DFT results

PBE predicts that NaV2O5 (Pmmn) (started as Pmn21) (remark: doubtful: it includes the strain energy of another functional's geometry) has an energy relative to the Cmcm structure of -19.32 meV/atom.